When Lu2NiIn2Sn4 in Cmmm is calculated with PBEsol, the volume of the conventional unit cell (18 atoms) is 406.3 Å³ and the volume per atom is 22.57 Å³.
We ran r2SCAN+rVV10 on La2GeSe in P4/mmm and found that its volume of the conventional unit cell is 117.2 Å³ and its number of formula units Z is 1.
When SnGe in F222 is calculated with GFN1-xTB (tight binding), the unit cell volume is 489.2 Å³ and the number of formula units Z is 12.
We ran r2SCAN on CrMoN2 in P63/mmc and found that its cell volume V is 73.92 Å³, its number of atoms in the cell is 8 and its volume per atom is 9.240 Å³.